DFT results

With r2SCAN+rVV10, we obtain for Pm-3m YPt3(100) on P4mm BaTiO3(100) (remark: this method failed a lab check: work of separation) a work of separation of 2.87 J m⁻².
With r2SCAN+rVV10, we obtain for cubic CaO(100)/cubic Si(100) a work of separation of 1.01 J m⁻², a shortest interfacial contact distance of 1.73 Å and an interfacial dipole shift of -3.35 eV.
With r2SCAN+rVV10, we obtain for trigonal TiS2(0001)/tetragonal Cu2CdGeSe4(001) a work of separation of 0.442 J m⁻², a shortest interfacial contact distance of 2.26 Å and an interfacial dipole shift of 1.11 eV.
Calculations on fcc Pt(111)/rhombohedral Bi2Te2S(0001) with r2SCAN+rVV10 (remark: this method failed a lab check: work of separation) yield a work of separation of 1.38 J m⁻².
Calculations on Fm-3m Rb2Te(111) on P63/m Ba4Ta2O9(0001) with r2SCAN+rVV10 yield a work of separation of 0.817 J m⁻², a shortest interfacial contact distance of 2.64 Å and an interfacial dipole shift of -0.0328 eV.
Calculations on hexagonal PrBr3(10-11)/L-Mg2NF(001) with r2SCAN+rVV10 yield a work of separation of 0.46 J m⁻², a shortest interfacial contact distance of 2.42 Å and an interfacial dipole shift of 1.65 eV.
Calculations on cubic Laves phase PrPt2(100)/cubic FeS2(100) with r2SCAN+rVV10 (remark: this method failed a lab check: work of separation) yield a work of separation of 2.06 J m⁻².
Calculations on cubic LuPd(110)/cubic CdS(110) with r2SCAN+rVV10 (remark: this method failed a lab check: work of separation) yield a work of separation of 1.74 J m⁻².
With r2SCAN+rVV10, we obtain for cubic MgAu(110)/α-W(110) a work of separation of 3.50 J m⁻², a shortest interfacial contact distance of 2.79 Å and a contact potential difference Φ(MgAu) − Φ(W) of -0.777 eV.
With r2SCAN+rVV10, we obtain for cubic SrTl(110)/orthorhombic CaSc2O4(001) (remark: this method failed a lab check: work of separation) a work of separation of 1.00 J m⁻².
With r2SCAN+rVV10, we obtain for cubic BAs(100)/cubic BeS(100), fit 3 a work of separation of 1.33 J m⁻², a shortest interfacial contact distance of 1.93 Å and a potential step due to the interface dipole of 1.58 eV.
With r2SCAN+rVV10, we obtain for P-1 HfZrO4(001) [baddeleyite (001)] on Cmce Bi2TeO6(010) a work of separation of 2.35 J m⁻², a shortest interfacial contact distance of 2.09 Å and an interfacial dipole shift of -0.41 eV.
With r2SCAN+rVV10, we obtain for orthorhombic P(010)/cubic AgCl(110) a work of separation of 0.58 J m⁻², a shortest interfacial contact distance of 2.53 Å and an interfacial dipole shift of -1.01 eV.
With r2SCAN+rVV10, we obtain for tetragonal ZnSiAs2(101)/hexagonal WS2(0001) a work of separation of 0.204 J m⁻², a shortest interfacial contact distance of 2.95 Å and an interfacial dipole shift of 0.0492 eV.
Calculations on the NiAl(110)–Ni2Si(100) interface with r2SCAN+rVV10 yield a work of separation of 3.31 J m⁻², a min(W_sep, 2γ_metal) of 3.31 J m⁻², a contact angle (CA) of 49 degrees and an interfacial separation of 1.67 Å.
Calculations on monoclinic V2O5(001)/orthorhombic TlF(001) with r2SCAN+rVV10 yield a work of separation of 0.238 J m⁻², a shortest interfacial contact distance of 2.81 Å and an interfacial dipole shift of 1.36 eV.
With r2SCAN+rVV10, we obtain for Pm-3m VIr3(111) on P4/mmm MnIr(101) a work of separation of 5.57 J m⁻², a shortest interfacial contact distance of 2.65 Å and a contact potential difference Φ(VIr3) − Φ(MnIr) of 0.52 eV.
Calculations on Pnma SrH2(001) on Amm2 BaTiO3(100) with r2SCAN+rVV10 yield a work of separation of 1.64 J m⁻², a shortest interfacial contact distance of 1.77 Å and an interfacial dipole shift of 0.08 eV.
Calculations on cubic ScAl3(110)/tetragonal MgH2(110), fit 4 with r2SCAN+rVV10 (remark: this method failed a lab check: work of separation) yield a work of separation of 1.02 J m⁻².
Calculations on trigonal Sc2C(0001)/cubic ScB12(111) with r2SCAN+rVV10 yield a work of separation of 4.96 J m⁻², a shortest interfacial contact distance of 2.26 Å and a contact potential difference Φ(Sc2C) − Φ(ScB12) of -2.03 eV.
Calculations on cubic CoSi(100)/hexagonal BaAg5(10-10) with r2SCAN+rVV10 yield a work of separation of 1.90 J m⁻², a shortest interfacial contact distance of 2.47 Å and a contact potential difference Φ(CoSi) − Φ(BaAg5) of 0.42 eV.
Calculations on C-type Lu2O3(110)/cubic ZrO2(110) with r2SCAN+rVV10 yield a work of separation of 3.41 J m⁻², a shortest interfacial contact distance of 2.08 Å and an interfacial dipole shift of -0.59 eV.
With r2SCAN+rVV10, we obtain for orthorhombic Na2PtO2(001)/orthorhombic Ca2Si(100) a work of separation of 1.37 J m⁻², a shortest interfacial contact distance of 2.20 Å and an interfacial dipole shift of -1.31 eV.
With r2SCAN+rVV10, we obtain for tetragonal AgInS2(101)/tetragonal ZnSiAs2(101), fit 2 a work of separation of 0.85 J m⁻², a shortest interfacial contact distance of 2.31 Å and a potential step due to the interface dipole of 0.72 eV.
Calculations on Fd-3m La2Hf2O7(110) on R3m Sb2TeSe2(0001) with r2SCAN+rVV10 yield a work of separation of 0.27 J m⁻² and a shortest interfacial contact distance of 3.16 Å.
With r2SCAN+rVV10, we obtain for Fm-3m LiBr(100) on I-42d CuGaS2(110), fit 3 a work of separation of 0.348 J m⁻², a shortest interfacial contact distance of 2.42 Å and an interfacial dipole shift of -0.817 eV.
With r2SCAN+rVV10, we obtain for cubic BaMoO3(100)/cubic LaRu2(100) a work of separation of 2.68 J m⁻², a shortest interfacial contact distance of 2.07 Å and a contact potential difference Φ(BaMoO3) − Φ(LaRu2) of -0.71 eV.
With r2SCAN+rVV10, we obtain for R-3 Ba2BiSbO6(0001) on P63mc PbI2(0001) [4H polytype] a work of separation of 0.21 J m⁻² and a shortest interfacial contact distance of 3.55 Å.
With r2SCAN+rVV10, we obtain for Pm-3n Nb3Au(111) on Fm-3m Pd(111) a work of separation of 4.66 J m⁻², a shortest interfacial contact distance of 2.53 Å and a contact potential difference Φ(Nb3Au) − Φ(Pd) of -1.37 eV.
With r2SCAN+rVV10, we obtain for P42/mnm IrO2(101) on F-43m CuI(110) (remark: this method failed a lab check: work of separation) a work of separation of 0.725 J m⁻².
Calculations on hexagonal TaB2(10-11)/hexagonal SrAgP(10-12) with r2SCAN+rVV10 (remark: this method failed a lab check: work of separation) yield a work of separation of 1.78 J m⁻².
Calculations on tetragonal MgF2(100)/orthorhombic NaAlF4(010), fit 2 with r2SCAN+rVV10 yield a work of separation of 0.235 J m⁻², a shortest interfacial contact distance of 2.27 Å and an interfacial dipole shift of 0.341 eV.